First-principles data

[WC] rhombohedral InBNP in R3m, #160, external pressure of 15 GPa: volume = 12.5 Å³/atom
[PBEsol] rhombohedral Cd4ZnSe2Te3 in R3m, #160: volume = 30.5 Å³/atom
[rev-vdW-DF2] AgAuS2 in C2/m, +0.75% biaxial strain in the (010) plane: volume = 20.5 Å³/atom
[r2SCAN+rVV10] Sr3Hf2S7 in Cmc21, no spin: volume = 24.6 Å³/atom
[PBEsol] monoclinic Y5LuN6 in C2/m, #12: volume = 14.1 Å³/atom
[r2SCAN] orthorhombic Cs2HfO3 in Cmce, #64: volume = 24.6 Å³/atom
[r2SCAN] rhombohedral Cs2CaHgF6 in R3, #146: volume = 21.2 Å³/atom
[r2SCAN] FePd6Ag3 in P21/m: volume = 15.4 Å³/atom
[r2SCAN+rVV10] SnGe6Te8 in R-3: volume = 30.9 Å³/atom
[r2SCAN+D3(BJ)] orthorhombic InGaS3 in Cmc2_1, #36, (010)-plane biaxial strain: +2.4%: volume = 22.9 Å³/atom
[optPBE-vdW] tetragonal PtCu2 in I4/mmm, #139: volume = 13.4 Å³/atom
[SOGGA11] orthorhombic Hf3NbCN2 in Imm2, #44, under uniaxial strain of +0.5% in the [001] direction: volume = 13.3 Å³/atom